Calculated properties

Q: What does a hydrogen-like model (on r2SCAN's band mass) give for substitutional Si on the Ga site (Si_Ga) in β-Ga2O3 (C2/m) (remark: a hydrogen-like estimate)?
A: The EC − ED (HSE06) is 0.03 eV and the HSE06 trap depth of the deepest defect level, relative to the nearest band edge is 0.03 eV.